Formula & Symmetry & Theory & Remark & Enthalpy of mixing ΔH_mix from the I41md end members CrGeO4 and VGeO4 [meV per atom] \\
\hline
orthorhombic CrVGe2O8 & Imm2, #44 & TM & doubtful: it includes the strain energy of another functional's geometry & 5.755 \\